Simulation summary

Fe [#225] / LDA (remark: doubtful) / cell volume V 38.50 Å³ / number of atoms in the cell 4 / volume per atom 9.624 Å³
intermetallic Ac2Co [#62] / r2SCAN / cell volume V (12 atoms) 377.8 Å³ / volume per atom 31.48 Å³
NaLi7I8 [Fm-3m] / r2SCAN / cell volume V (64 atoms) 1800 Å³
intermetallic BaAu2Zn2 [#139] / PBEsol / cell volume V (10 atoms) 221.2 Å³
vanadium molybdenum nitride VMoN2 [#194] / r2SCAN / cell volume V 76.08 Å³ / number of formula units Z 2
LuCoC2 [Amm2] / rev-vdW-DF2 / cell volume V 90.32 Å³ / number of formula units Z 2 / volume per atom 11.29 Å³
intermetallic Sc5Cu4Al [#123] / PET-MAD-S 1.6 (machine-learned potential) / cell volume V 174.7 Å³ / number of atoms in the cell 10
intermetallic Th3NiRh2 [#63] / r2SCAN / cell volume V 546.5 Å³ / number of atoms in the cell 24
silver bismuth sulfide Ag3BiS4 [#121] / SevenNet-0 (machine-learned potential) (remark: doubtful: it relaxed to a cell whose proportions differ from the given one's by over 8%) / cell volume V (Z = 2) 406.0 Å³
C1 N1 Zr2 [#160] / PBEsol (remark: doubtful) / cell volume V (hexagonal axes) 185.4 Å³ / number of formula units Z 3
face-centered cubic Pt / LDA / cell volume V (4 atoms) 58.89 Å³
marcasite FeTe2 [#58] / MACE-MPA-0 (machine-learned potential) / cell volume V 123.6 Å³ / number of atoms in the cell 6
aluminum vanadium gallium oxide Al6VGaO12 [#146] / PBEsol / cell volume V (hexagonal axes) 534.1 Å³ / number of formula units Z 3 / volume per atom 8.901 Å³
C1 Cl2 Sc2 [#166] / optB88-vdW / cell volume V (hexagonal axes, 15 atoms) 268.2 Å³
tantalum iridium silicide Ta2IrSi2 [#12] / r2SCAN / cell volume V (Z = 4) 301.4 Å³
barium titanium niobium oxide BaTi2Nb2O6 [#123] / r2SCANh / cell volume V (Z = 1) 136.9 Å³